Calculated properties

* KY2MnO5 [Immm]: HSE06 hybrid DFT (remark: other calculations of this phase find no net moment) magnetic moment per formula unit 4.00 μB
* Y8ScAl7O24 [#2]: r²SCAN0 magnetic moment per formula unit 0.00 μB